First-principles data

DFT (PBEsol) gives SnGaTi$_{6}$ in #187 a unit-cell volume of 132.7 Å³ and a number of atoms in the cell of 8.
PET-OMat-S (machine-learned potential) gives Rh$_{3}$IrCr$_{4}$ in #139 a cell volume (Z = 2) of 206.8 Å³.
DFT (r2SCAN) gives Sc$_{2}$AcTmO$_{6}$ in #26 a volume of the unit cell of 258.4 Å³, a number of atoms in the cell of 20 and a volume per atom of 12.92 Å³.
OFR2 predicts that Heusler-type trimanganese silicide has a volume of the unit cell of 174.6 Å³ and a number of formula units Z of 4.
HSE06+D3 predicts that cubic tricobalt tetraoxide (remark: D3 may have made this false) has a unit-cell volume of 513.5 Å³ and a number of atoms in the cell of 56.
PET-OMat-S (machine-learned potential) predicts that Pb$_{2}$Zn$_{3}$La in #191 has a volume of the unit cell (Z = 1) of 149.5 Å³.
BEEF-vdW predicts that SnSi$_{6}$C in #8 has a cell volume of 301.3 Å³, a number of atoms in the cell of 16 and a volume per atom of 18.83 Å³.
DFT (PBEsol) gives B$_{2}$PAs in #115 a cell volume (4 atoms) of 50.20 Å³.